Calculated properties

We ran r²SCAN on NbV2 (space group I41/amd) and found that its unit cell volume is 181.0 Å³ and its number of atoms in the cell is 12.
We ran PBE on RhPt<sub>4</sub>Al<sub>3</sub> (space group Pbam) and found that its unit cell volume is 234.1 Å³ and its number of formula units Z is 2.